First-principles data

Cl4CrK2 [P4/mmm, tetragonal] was studied in r2SCAN+U+rVV10, where its total spin moment equals 0.00 μB/formula unit.

BeClN3 [P2/c, monoclinic] was studied in r2SCAN+rVV10, where its total spin moment equals 0.00 μB/formula unit.

Within r²SCAN, Am3LaN4 [Cmmm, orthorhombic] is found to have a total spin moment of 18.0 μB/formula unit.

Within MS2, CaFe4Sb12 [Im-3] is found to have a total spin moment of 1.99 μB/formula unit.